Crystal; Symmetry; Case; Theory; Result
tetragonal MgInAlTe4; I-4, #82; substitutional Si impurity at the Al site; hybrid DFT (HSE06); "(0/+) thermodynamic transition level above the valence band edge 1.85 eV; (0/+) thermodynamic transition level below the conduction band edge 0.33 eV; (−/0) thermodynamic transition level above the valence band edge 1.86 eV; (−/0) thermodynamic transition level below the conduction band edge 0.32 eV"
Ba2InAl; Imm2; -; DFT (r2SCAN); compression modulus 28 GPa
LaYRh4; F-43m; -; DFT (r2SCAN); "reflectance at 450 nm 56 %; reflectance at 550 nm 59 %; reflectance at 633 nm 69 %; reflectance at 650 nm 68 %"
Eu2HI2F; P-4m2; -; r2SCAN+rVV10; magnetic moment per atom 2.33 Bohr magnetons per atom
orthorhombic Sr4Pd3Au5Sn2Ge6; Fmm2, #42; -; hybrid DFT (HSE06); near-Fermi-level density of states (DOS, window half-width ≈ 0.4 eV) 0.353 states/eV per atom
tetragonal ordered InP0.25As0.5Sb0.25; I-42m, #121; substitutional Ti impurity at the In site, 1 out of 16; MACE-MPA-0+D3(BJ) (machine-learned potential); substitutional energy 0.35 eV
cubic MgNiPtZn; F-43m, #216; -; N12-SX; "near-Fermi-level density of states (DOS, window half-width ≈ 0.2 eV) 0.338 states/eV per atom; average Fermi velocity 8.755 10⁵ m/s"
monoclinic LuTa3O9; P21/m, #11; -; DFT (r2SCAN); ΔE_f -3.29 eV atom⁻¹
K2LiCaBr5; Cmc21; -; r2SCAN+rVV10; E(VB) − E(VB−1) 0.00 eV
triclinic BiHg2I2; P-1, #2; -; r2SCAN+rVV10; "mean Bader charge on bismuth atoms 0.52 e; mean Bader charge on mercury atoms 0.13 e; mean Bader charge on iodine atoms -0.39 e"
monoclinic Ba2Ni(OH)6; P21/c, #14; -; r2SCAN+U; "Ba 5p orbital occupancy per atom 5.9; VBM-referenced center of mass of the occupied Ba 5p partial DOS -10.63 eV; Ni 3d orbital occupancy per atom 8.2; VBM-referenced center of mass of the occupied Ni 3d partial DOS -2.25 eV; O 2p orbital occupancy per atom 5.2; VBM-referenced center of mass of the occupied O 2p partial DOS -2.70 eV"
monoclinic KCoMoS3; P21/m, #11; -; DFT (r2SCAN); "distance to the convex hull 41 meV/atom; atomisation energy per atom 4.24 eV atom⁻¹; mass density 3.88 g/cc"